| Formula | Symmetry | System | Method | Remark | Result | measured |
|---|---|---|---|---|---|---|
| CdSbSe3 | R-3, no. 148 | - | DFT (LDA) | - | lowest optical phonon at the zone centre (negative if imaginary) 28.29 cm⁻¹ | - |
| SrNiGa6 | P4/mmm, no. 123 | - | DFT-HSE06 | - | lowest optical phonon at the zone centre (negative if imaginary) 65.25 cm⁻¹ | - |
| CaCuBi | P63mc | - | DFT-PBEsol | - | lowest optical phonon at the zone centre (negative if imaginary) 70.87 cm⁻¹ | - |
| NbCd3 | Pm-3m, no. 221 | - | DFT-PBEsol | - | lowest optical phonon at the zone centre (negative if imaginary) 108.5 cm⁻¹ | - |
| La6Sb3Se2S | C2/m, no. 12 | +3% uniaxial deformation along [010] | DFT-r2SCAN | - | lowest optical phonon at the zone centre (negative if imaginary) 53.04 cm⁻¹ | - |
| BaSnV2O8 | P-3m1 | - | PBEsol+U | - | lowest optical phonon at the zone centre (negative if imaginary) -45.22 cm⁻¹; mean electronic relative permittivity 3.635; long-wavelength refractive index (mean over directions) 1.907; birefringence (extraordinary less ordinary index) -0.057 | - |
| Y2Ge2O7 | C2/m, no. 12 | biaxial ε∥ = +2%, (001) plane | DFT-HSE06 | doubtful: two programs disagree under PBEsol | lowest optical phonon at the zone centre (negative if imaginary) 58.72 cm⁻¹ | - |
| YAgOS | R-3m, no. 166 | lattice fixed to that of YAgOSe | DFT-HSE06 | - | lowest optical phonon at the zone centre (negative if imaginary) 67.37 cm⁻¹ | - |
| CaAgSi3 | I4mm, no. 107 | - | SevenNet-0 (machine-learned potential) | doubtful: it relaxed to a cell whose proportions differ from the given one's by over 8% | lowest optical phonon at the zone centre (negative if imaginary) -53.26 cm⁻¹ | - |
| Zr2Co2Ag | Immm | -1.5% biaxial strain in the (001) plane | PET-OMat-S (machine-learned potential) | - | lowest optical phonon at the zone centre (negative if imaginary) 104.6 cm⁻¹ | - |
| ordered In0.25Ga0.25Al0.5N | P-42m, no. 111 | biaxial ε∥ = +1.6%, (110) plane | DFT-PBEsol | - | lowest optical phonon at the zone centre (negative if imaginary) 153.6 cm⁻¹; mean lattice thermal conductivity at 300 K 73.63 W/(m K); lattice thermal conductivity across the c axis at 300 K 79.98 W/(m K); lattice thermal conductivity along the c axis at 300 K 60.92 W/(m K); mean lattice thermal conductivity at 300 K with a single isotope of each element 74.90 W/(m K) | - |
| Sc3Pd2Zn | P4/mmm, no. 123 | - | DFT-HSE06 | - | lowest optical phonon at the zone centre (negative if imaginary) 86.10 cm⁻¹ | - |
| Na2HfI6 | R-3, no. 148 | - | HSE06+D3 | - | lowest optical phonon at the zone centre (negative if imaginary) 24.12 cm⁻¹ | - |
| Co4PtAl5 | P4/mmm, no. 123 | +1.12% shear deformation between [110] and [001] | DFT-r2SCAN | - | lowest optical phonon at the zone centre (negative if imaginary) 61.88 cm⁻¹ | - |
| Ni5Ag | P4/mmm | on the lattice of Pd5Ag | DFT-PBEsol | doubtful: a control may not isolate what it is meant to, or may not be quite as described | lowest optical phonon at the zone centre (negative if imaginary) -61.74 cm⁻¹ | - |
| Ba2Mg2As2O | P63/mmc | - | PET-OMat-S (machine-learned potential) | - | lowest optical phonon at the zone centre (negative if imaginary) 42.48 cm⁻¹; mean lattice thermal conductivity at 300 K 2.978 W/(m K); lattice thermal conductivity across the c axis at 300 K 3.302 W/(m K); lattice thermal conductivity along the c axis at 300 K 2.332 W/(m K); mean lattice thermal conductivity at 300 K with a single isotope of each element 3.001 W/(m K) | - |
| LaAuAl6 | P4/mmm, no. 123 | - | PET-OMAD-S (machine-learned potential) | - | lowest optical phonon at the zone centre (negative if imaginary) 45.82 cm⁻¹ | - |
| WMoSn | I4/mmm | +1% biaxial strain in the (001) plane, other dimensions held | CHGNet 0.3.0 (machine-learned potential) | doubtful: it relaxed to a cell whose proportions differ from the given one's by over 8% | lowest optical phonon at the zone centre (negative if imaginary) 35.57 cm⁻¹ | - |
| ordered Lu2Si1.5Ge0.5O7 | Pm, no. 6 | - | DFT-PBEsol | - | lowest optical phonon at the zone centre (negative if imaginary) 80.10 cm⁻¹; mean electronic relative permittivity 3.496; long-wavelength refractive index (mean over directions) 1.870 | - |
| Ni3Sn4 | C2/m, no. 12 | at a pressure of 20 GPa | PET-OMat-S (machine-learned potential) | - | lowest optical phonon at the zone centre (negative if imaginary) 109.5 cm⁻¹ | - |
| Mn3Pt2 | P4/mmm, no. 123 | +1% uniaxial deformation along [100] | DFT-r2SCAN | not the ground state; doubtful | lowest optical phonon at the zone centre (negative if imaginary) 51.73 cm⁻¹ | - |
| wurtzite ZnS | - | - | Stillinger-Weber (force field) | - | lowest optical phonon at the zone centre (negative if imaginary) 84.93 cm⁻¹ | - |
| chalcopyrite CuInTe2 | - | - | DFT-PBEsol | - | lowest optical phonon at the zone centre (negative if imaginary) 48.08 cm⁻¹; mean lattice thermal conductivity at 300 K 8.514 W/(m K); lattice thermal conductivity across the c axis at 300 K 8.636 W/(m K); mean lattice thermal conductivity at 300 K with a single isotope of each element 8.640 W/(m K) | thermal conductivity 4.9 W/(m K) (chalcopyrite, 300 K) |
| InGa2Sb3 | I-4m2, no. 119 | at a pressure of 3 GPa | DFT-r2SCAN | - | lowest optical phonon at the zone centre (negative if imaginary) 45.81 cm⁻¹; mean lattice thermal conductivity at 300 K 13.96 W/(m K); lattice thermal conductivity across the c axis at 300 K 15.47 W/(m K); mean lattice thermal conductivity at 300 K with a single isotope of each element 14.13 W/(m K) | - |